First-principles data

compound  space group  method  result
Y5Zn4Ga  P4/mmm  r²SCAN  energy above the ground-state hull 17 meV/atom; cohesive energy per atom 3.38 eV per atom; density of states at the Fermi level 0.82 per eV per atom; band value of the electronic specific heat coefficient 19.3 mJ/(mol K²); crystal density 5.68 g/cm^3
BaCa3Rh  Imm2  r²SCAN  energy above the ground-state hull 28 meV/atom; cohesive energy per atom 2.96 eV per atom; density of states at the Fermi level 0.58 per eV per atom; band value of the electronic specific heat coefficient 6.80 mJ/(mol K²); crystal density 3.20 g/cm^3
VCo3Ni4  I4/mmm  r²SCAN  energy above the ground-state hull 61 meV/atom; cohesive energy per atom 4.74 eV per atom; density of states at the Fermi level 0.69 per eV per atom; band value of the electronic specific heat coefficient 13.12 mJ/(mol K²); crystal density 8.85 g/cm^3
Zr2CoZn  P4/mmm  r²SCAN  energy above the ground-state hull 18 meV/atom; cohesive energy per atom 4.70 eV per atom; density of states at the Fermi level 0.50 per eV per atom; band value of the electronic specific heat coefficient 4.72 mJ/(mol K²); crystal density 7.29 g/cm^3
TiNb3In  C2/m  r²SCAN  energy above the ground-state hull 85 meV/atom; cohesive energy per atom 5.31 eV per atom; density of states at the Fermi level 0.81 per eV per atom; band value of the electronic specific heat coefficient 9.50 mJ/(mol K²); crystal density 7.93 g/cm^3
TiTaPdCu  P4mm  r²SCAN  energy above the ground-state hull 64 meV/atom; cohesive energy per atom 5.44 eV per atom; density of states at the Fermi level 0.54 per eV per atom; band value of the electronic specific heat coefficient 5.04 mJ/(mol K²); crystal density 10.92 g/cm^3; DFT+SOC formation energy -0.283 eV per atom
ordered Ba0.5Sr0.5In2  P-6m2  r²SCAN  energy above the ground-state hull 9 meV/atom; cohesive energy per atom 2.87 eV per atom; density of states at the Fermi level 0.07 per eV per atom; band value of the electronic specific heat coefficient 0.48 mJ/(mol K²); crystal density 6.01 g/cm^3
Sc6FeAg2  Amm2  r²SCAN  energy above the ground-state hull 78 meV/atom; cohesive energy per atom 3.92 eV per atom; density of states at the Fermi level 0.95 per eV per atom; band value of the electronic specific heat coefficient 20.07 mJ/(mol K²); crystal density 4.71 g/cm^3